Computed values

[DFT-HSE06] h-BN (space group P63/mmc), N on B's site next to interstitial H (remark: some electrons of N_B–H_i(-3) may be the host's own; N_B–H_i(-3) may not be converged; the host may rearrange around N_B(-1)): association energy (n-type limit, EF = Ec, positive if bound) = 2.29 eV
[DFT-HSE06] CuAu-I ordered InGaAs2 (space group P-4m2), Sn on In's site next to interstitial H, an ordered alloy: association energy (Sn_{In} (q = +1) + H_{i} (q = +1) ⇌ (Sn_{In}-H_{i}) (q = +2), positive if bound) = -0.28 eV, association energy (Sn_{In} (q = +1) + H_{i} (q = +1) + 2 e⁻ ⇌ (Sn_{In}-H_{i}) (q = 0), positive if bound) = -0.01 eV
[DFT-r2SCAN] monoclinic zirconia, complex of a substitutional Y impurity at the Zr site and a substitutional Ta impurity at the Zr site (Y_{Zr}–Ta_{Zr}): association energy (Ta_{Zr} (q = +1) + Y_{Zr} (q = -1) ⇌ (Ta_{Zr}-Y_{Zr}) (q = 0), positive if bound) = 0.25 eV, association energy (Ta_{Zr} (q = 0) + Y_{Zr} (q = -1) ⇌ (Ta_{Zr}-Y_{Zr}) (q = -1), positive if bound) = 0.09 eV
[DFT-HSE06] IGZO (InGaZnO4) (space group P2/m, #10), complex of a H interstitial defect and a missing O atom (H_{i}–V_{O}), chemically ordered alloy: association energy (V_{O} (q = 0) + H_{i} (q = +1) ⇌ (V_{O}-H_{i}) (q = +1), positive if bound) = 1.05 eV
[PBE0] rutile tin dioxide, complex of a substitutional Zn impurity at the Sn site and a substitutional Ga impurity at the Sn site (Zn_{Sn}–Ga_{Sn}): association energy (Ga_{Sn} (q = -1) + Zn_{Sn} (q = -1) ⇌ (Ga_{Sn}-Zn_{Sn}) (q = -2), positive if bound) = 0.14 eV, association energy (Ga_{Sn} (q = -1) + Zn_{Sn} (q = -2) ⇌ (Ga_{Sn}-Zn_{Sn}) (q = -3), positive if bound) = -0.72 eV
[DFT-HSE06] ordered Hf0.5Zr0.5O2 (space group Pc, #7), complex of a missing Zr atom and a substitutional Si impurity at the Hf site (V_{Zr}–Si_{Hf}), chemically ordered alloy (remark: Si_Hf–v_Zr(-4) may not be converged; Si_Hf–v_Zr can rearrange into a lower defect; v_Zr can rearrange into a lower defect): association energy (Si_{Hf} (q = 0) + V_{Zr} (q = -4) ⇌ (Si_{Hf}-V_{Zr}) (q = -4), positive if bound) = 1.77 eV
[DFT-r2SCAN] 3C-silicon carbide (space group F-43m, #216), complex of a missing Si atom and a substitutional O impurity at the C site (V_{Si}–O_{C}) (remark: v_Si can rearrange into a lower defect): association energy (O_{C} (q = +2) + V_{Si} (q = -1) ⇌ (O_{C}-V_{Si}) (q = +1), positive if bound) = 3.40 eV, association energy (O_{C} (q = +1) + V_{Si} (q = -1) ⇌ (O_{C}-V_{Si}) (q = 0), positive if bound) = 4.10 eV, association energy (O_{C} (q = 0) + V_{Si} (q = -1) ⇌ (O_{C}-V_{Si}) (q = -1), positive if bound) = 4.04 eV
[PBE0] hexagonal La2O3 (space group P-3m1), Hf on La's site next to a vacancy of La (remark: the host may rearrange around v_La(-1)): association energy (Hf_{La} (q = +1) + V_{La} (q = -1) ⇌ (Hf_{La}-V_{La}) (q = 0), positive if bound) = 0.92 eV